{"compound": "Ba2CdWO6", "space_group": "I4/m", "method": "DFT (PBEsol)", "formation enthalpy [eV per atom]": -2.47}
{"compound": "CuYSe2", "space_group": "Pnma", "method": "r2SCAN meta-GGA", "formation enthalpy [eV per atom]": -1.42}